First-principles data

r²SCAN run on W2MnNi9 (P4/mmm) finished: magnetic moment per atom = 0.58 μ_B/atom
r²SCAN run on RuCuZn4 (Amm2) finished: magnetic moment per atom = 0.00 μ_B/atom
GGA-PBEsol run on NaTi2O4 (Pnma) finished: magnetic moment per atom = 0.14 μ_B/atom
r²SCAN run on PbScAlS4 (P21) finished: magnetic moment per atom = 0.00 μ_B/atom
TPSS run on FePtO3 (Cmmm) finished: magnetic moment per atom = 0.60 μ_B/atom
r²SCANh run on CuGaTeS (Cc) finished: magnetic moment per atom = 0.00 μ_B/atom
r²SCAN+rVV10 run on SiPN3 (P21) finished: magnetic moment per atom = 0.00 μ_B/atom
r²SCAN run on Ni8Pt2Zn (C2/m) finished: magnetic moment per atom = 0.53 μ_B/atom
r²SCAN run on 211 MAX phase Nb2AlC finished: magnetic moment per atom = 0.00 μ_B/atom
r²SCAN+U run on In2VF4 (Pbam) finished: magnetic moment per atom = 0.00 μ_B/atom
r²SCAN run on MnFe2PdNi2 (P4/mmm), (110) surface, 3.7 Å film finished: magnetic moment per atom = 2.10 μ_B/atom
r²SCAN+rVV10 run on FeVTe4 (Pmn21) finished: magnetic moment per atom = 0.14 μ_B/atom